1. SrNi2P4 (Fddd): r2SCAN heat capacity Cp at 300 K 158.2 J/(mol K), gravimetric heat capacity (T = 300 K) 0.481 J/g·K, electronic heat capacity 2.1 J/(mol K)
2. CoSn2 (I4/mcm): r2SCAN heat capacity Cp at 300 K 75.6 J/(mol K), gravimetric heat capacity (T = 300 K) 0.255 J/g·K, electronic heat capacity 0.6 J/(mol K)
3. Ti (P6/mmm): r2SCAN heat capacity Cp at 300 K 24.0 J/(mol K), gravimetric heat capacity (T = 300 K) 0.501 J/g·K, electronic heat capacity 0.6 J/(mol K); vs experiment: Ti (hcp, P63/mmc): heat capacity = 25 J/(mol K) (300 K)
4. NiCu3 (Pm-3m): r2SCAN heat capacity Cp at 300 K 96.8 J/(mol K), gravimetric heat capacity (T = 300 K) 0.389 J/g·K, electronic heat capacity 1.6 J/(mol K)
5. Ta4Co2N (Fd-3m): r2SCAN heat capacity Cp at 300 K 160.3 J/(mol K), gravimetric heat capacity (T = 300 K) 0.187 J/g·K, electronic heat capacity 2.8 J/(mol K)
6. Zr5NiSb3 (P6_3/mcm): r2SCAN heat capacity Cp at 300 K 222.3 J/(mol K), gravimetric heat capacity (T = 300 K) 0.252 J/g·K, electronic heat capacity 3.6 J/(mol K)
7. RhAs (Pnma): r2SCAN heat capacity Cp at 300 K 49.0 J/(mol K), gravimetric heat capacity (T = 300 K) 0.275 J/g·K, electronic heat capacity 0.6 J/(mol K)
8. C14 ScRu2: r2SCAN heat capacity Cp at 300 K 73.8 J/(mol K), gravimetric heat capacity (T = 300 K) 0.298 J/g·K, electronic heat capacity 2.1 J/(mol K)
9. Fe13Ge3 (Pm-3m): r2SCAN heat capacity Cp at 300 K 382 J/(mol K), gravimetric heat capacity (T = 300 K) 0.405 J/g·K, electronic heat capacity 8 J/(mol K)
10. Mg3Ti2Al18 (Fd-3m): r2SCAN heat capacity Cp at 300 K 531 J/(mol K), gravimetric heat capacity (T = 300 K) 0.812 J/g·K, electronic heat capacity 5 J/(mol K)